Compound, Space group, Method, Remark, Result
Co₂Ni₂SiSn, #26, PBEsol, -, unit cell volume 143.3 Å³; number of formula units Z 2
Au₂Sn₂Te₃, #64, PBEsol, -, volume of the conventional unit cell (28 atoms) 761.2 Å³
Al2SnO5, Cmcm, PBEsol, -, volume of the unit cell 353.2 Å³; number of atoms in the cell 32; volume per atom 11.04 Å³
rocksalt silver chloride, -, GFN1-xTB (tight binding), -, unit cell volume (Z = 4) 173.7 Å³; volume per atom 21.72 Å³
SiTeSe, C2/m, r2SCAN+rVV10, -, unit cell volume (Z = 4) 379.7 Å³; volume per atom 31.64 Å³
BaMoO₄Sr, #107, PBEsol, -, conventional cell volume 208.1 Å³; number of formula units Z 2; volume per atom 14.86 Å³
Ni₆SnV, #123, PET-OMat-S (machine-learned potential), -, unit-cell volume 96.44 Å³; number of atoms in the cell 8
CaCl₂Cs₂I₂, #139, HSE06, -, volume of the unit cell 588.2 Å³; number of atoms in the cell 14
Au₃Nb₄Ta₆W₂, #65, r²SCAN, -, unit-cell volume (30 atoms) 529.5 Å³
GeSn2, I-4m2, GFN1-xTB (tight binding), -, conventional cell volume (12 atoms) 361.7 Å³
Na₂Rh, #225, HSE06, "doubtful: the run may have ended in a false, metastable or unconverged electronic or spin state", volume of the conventional unit cell (Z = 4) 345.7 Å³
Co₂LaSi, #166, HISS, -, "volume of the conventional unit cell (hexagonal axes, 12 atoms) 199.8 Å³"
F₁₂Li₄RbZn₃, #204, r²SCAN, -, conventional cell volume (40 atoms) 428.0 Å³
BiFeLa₂O₆, #148, PBEsol, -, unit cell volume (hexagonal axes) 428.7 Å³; number of formula units Z 3
BiSbZr₆, #187, SevenNet-l3i5 (machine-learned potential), -, cell volume V 182.6 Å³; number of atoms in the cell 8
As₆Ta₅W, #38, PBEsol, -, cell volume 395.3 Å³; number of atoms in the cell 24; volume per atom 16.47 Å³